Simulation summary

face-centered cubic titanium / PW91 / DOS within ~0.2 eV of E$_F$: 1.638 states/eV per atom / ⟨v$_F$⟩: 3.594 10⁵ m/s
rock-salt rubidium fluoride (Fm-3m), under an applied pressure of 2 GPa / PBEsol / shear modulus (VRH average): 15.87 GPa / Hill Young's modulus E$_H$: 41.94 GPa / elastic modulus C$_{11}$: 82.78 GPa / elastic modulus C$_{12}$: 17.18 GPa / elastic modulus C$_{44}$: 9.31 GPa [experimental value: RbF (NaCl structure, Fm-3m) at ambient pressure: Young's modulus = 33.35 GPa (polycrystal, 298 K, Voigt-Reuss-Hill average of single-crystal constants, from single-crystal elastic constants), C11 = 55.25 GPa (single crystal, 298 K, adiabatic, ultrasonic); RbF (NaCl type, Fm-3m) at ambient pressure: C12 = 14.49 GPa (single crystal, 300 K, adiabatic); RbF (rock salt, Fm-3m) at ambient pressure: shear modulus = 12.74 GPa (single crystal, 300 K, Hill average from single-crystal constants, ultrasonic pulse); RbF (rock-salt, Fm-3m) at ambient pressure: C44 = 9.5 GPa]
3R-MoS2 (R3m), sheet, 1 layer / rVV10 / cleavage energy E$_{cl}$: 0.47 J/m2
MoReSe$_3$S, nanosheet, uniaxial Δa/a$_0$ = +2.4%, with a the shortest lattice vector / PBEsol / unit cell dimension a: 6.472 Å / unit-cell parameter b: 11.10 Å / mean nearest-neighbour distance: 2.454 Å / thickness d from the bottommost to the topmost atom: 3.554 Å / shortest Se nearest-neighbour distance: 2.484 Å / maximum first-shell bond length around selenium: 2.564 Å
Ta$_2$Si (ditantalum silicide) (I4/mcm) / r2SCAN / resistivity ρ at 300 K: 36.0 μΩ·cm [experimental value: resistivity = 124 μΩ cm (C16)]
Bi$_3$Se$_2$S$_2$Cl (C2/m) / r2SCAN+D4 / density ρ: 6.73 g/cm³ / energy relative to competing phases: 30 meV atom⁻¹
NaCl-type lithium hydride, under an applied pressure of 10 GPa / GW (G₀W₀@LDA) / calculated E$_g$^dir: 4.396 eV
SnSi$_6$Ge$_7$ (R3) / vdW-DF2 / calculated E$_{gap}$: 0.79 eV